{"formula": "potassium gold bismuth antimonide (K₃Au₃BiSb)", "sg": "#160", "xc": "r2SCAN+rVV10", "calculated EP at the smallest direct gap [eV]": 4.89, "calculated absorption onset relative to the band gap [eV]": 0.02}
{"formula": "niobium oxide dibromide (NbOBr₂)", "sg": "#5", "xc": "r2SCAN", "calculated EP at the smallest direct gap [eV]": 0.00}
{"formula": "alpha-zirconium nitride chloride", "xc": "r2SCAN+D4", "calculated EP at the smallest direct gap [eV]": 1.80, "calculated absorption onset relative to the band gap [eV]": 0.00}
{"formula": "InGaS3", "sg": "Cmc21", "xc": "r2SCAN+rVV10", "calculated EP at the smallest direct gap [eV]": 2.83}
{"formula": "Rb₂SBr₆", "sg": "#225", "xc": "r2SCAN+rVV10", "calculated EP at the smallest direct gap [eV]": 2.04, "calculated absorption onset relative to the band gap [eV]": 0.39}
{"formula": "niobium palladium selenide (Nb₂Pd₃Se₈)", "sg": "#55", "xc": "r2SCAN", "calculated EP at the smallest direct gap [eV]": 0.58}
{"formula": "RbP₄N₇", "sg": "#62", "xc": "r2SCAN", "calculated EP at the smallest direct gap [eV]": 0.01}
{"formula": "magnesium mercury telluride (Mg₂HgTe₃)", "sg": "#156", "xc": "r2SCAN+rVV10", "calculated EP at the smallest direct gap [eV]": 7.59, "calculated absorption onset relative to the band gap [eV]": 0.05}